DFT results

Calculations on monoclinic Mg$_{3}$O$_{5}$V$_{2}$ (space group No. 11) with DFT-r2SCAN yield a density of 4.45 g/cc, an energy above the lowest-energy combination of other phases of 13 meV atom⁻¹ and an energy of cohesion of 5.54 eV/atom.